First-principles data

TiW4B6 [Cmmm]; DFT (r2SCAN); volume per atom: 10 Å3/atom
YRh2In [P4/mmm]; DFT (r2SCAN); In quadrupolar coupling constant C_Q (absolute value): 89.6 MHz; highest ν_NQR(In): 14.9 MHz
Cr4SnS8 [F-43m]; DFT (r2SCAN); electron band mass: 0.32 m_0
CdAl₄Sb₄Se [R3m, No. 160], +1.2% uniaxial strain along [11-20]; DFT-PBEsol; volume per atom: 29 Å3/atom